Calculated properties

Crystal  Symmetry  Case  Functional  Computed energy gap [eV]  experimental value
orthorhombic silicon carbide (SiC)  Imm2, no. 44  at 10 gigapascals  HSE  1.18  SiC (phase not stated) at ambient pressure: band gap = 3.25 eV